First-principles data

ZrTiNbAu (space group P4mm) by DFT-PBEsol -> unit cell volume (4 atoms) 71.85 Å³, volume per atom 17.96 Å³
SnSc6Te10 (space group R-3m) by HSE06+D3 -> unit cell volume (hexagonal axes) 1555 Å³, number of formula units Z 3, volume per atom 30.49 Å³
β-Ag3VO4 by r2SCAN+rVV10 -> unit cell volume (16 atoms) 238.6 Å³, volume per atom 14.91 Å³
ordered Sb2SeS0.5Te1.5 (space group Cm) by PET-MAD-S 1.6 (machine-learned potential) -> unit cell volume (20 atoms) 622.5 Å³
CO2 (space group C2/c) by DFT (LDA) -> volume of the conventional unit cell 156.5 Å³, number of atoms in the cell 12, volume per atom 13.04 Å³
W2MoHfSi5 (space group Cm) by LAK -> unit-cell volume (18 atoms) 266.1 Å³, volume per atom 14.79 Å³
BaCdGa3 (space group I-4m2) by AM05 -> cell volume V 230.5 Å³, number of atoms in the cell 10
CsK5Bi2 (space group P3m1) by DFT-r2SCAN -> volume of the conventional unit cell 380.2 Å³, number of atoms in the cell 8
Rb2CuTaSe4 (space group Fddd) by r2SCAN+rVV10 -> cell volume V (64 atoms) 1943 Å³, volume per atom 30.36 Å³
InAl2P2Bi (space group Cm) by DFT-r2SCAN -> conventional cell volume 305.4 Å³, number of atoms in the cell 12, volume per atom 25.45 Å³
MnBi2 (space group I4/mcm) by DFT-PBE -> cell volume V 293.6 Å³, number of atoms in the cell 12
FePtNiSi3 (space group Pmm2) by DFT-r2SCAN -> cell volume V (6 atoms) 81.33 Å³